| crystal | symmetry | functional | result |
|---|---|---|---|
| tetragonal In3AlP4 | P-4m2 | PBEsol | unit cell volume (8 atoms) 192.3 Å³; volume per atom 24.04 Å³ |
| fluorite CdF2 | Fm-3m | PET-MAD-S 1.6 (machine-learned potential) | unit cell volume (12 atoms) 155.9 Å³ |
| orthorhombic MnFeB3 | Cmcm | PBEsol | unit cell volume (Z = 4) 149.6 Å³ |
| YIn2BiSeS3 | Pm | PBEsol | unit cell volume 205.9 Å³; number of atoms in the cell 8 |
| tetragonal Ti2ZnGa | I4/mmm | HSE12 | unit cell volume (8 atoms) 123.0 Å³ |
| PdTe2 | P-3m1 | rVV10 | unit cell volume (Z = 1) 78.75 Å³; volume per atom 26.25 Å³ |
| orthorhombic Ge2ZrTiO6 | Pmm2 | PBE | unit cell volume 139.1 Å³; number of atoms in the cell 10 |
| hcp Zn | P63/mmc | PBEsol | unit cell volume (2 atoms) 28.29 Å³; volume per atom 14.14 Å³ |
| rhombohedral GeSiO4 | R-3 | r2SCAN | unit cell volume (hexagonal axes) 2586 Å³; number of formula units Z 18 |
| tetragonal GdScGeH | I4/mmm | r2SCAN | unit cell volume (16 atoms) 285.6 Å³ |
| In13N8 | R3m | r2SCAN+rVV10 | unit cell volume (hexagonal axes) 1150 Å³; number of formula units Z 3; volume per atom 18.26 Å³ |
| orthorhombic CdTe | Pnma | PET-MAD-S 1.6 (machine-learned potential) | unit cell volume (Z = 4) 276.9 Å³ |
| tetragonal ScPt5Pb2 | I4/mmm | PBEsol | unit cell volume (16 atoms) 318.4 Å³ |
| trigonal MnSnTeO6 | P321 | HSE06 | unit cell volume (27 atoms) 322.9 Å³ |
| cubic Au3Si | Pm-3m | HSE06 | unit cell volume 68.05 Å³; number of formula units Z 1 |
| tetragonal MgIrZn | I4mm | LDA | unit cell volume (Z = 2) 85.77 Å³ |